Crystal, Symmetry, Theory, Remark, Result
triclinic CuSrLiCl3F3, "P1, triclinic", r2SCAN+D4, not the ground state, highest spin moment of any atom 1.008 μ_B
tetragonal Ru5TiSi4, "P4/mmm, tetragonal", HSEsol, -, calculated bandgap 0.00 eV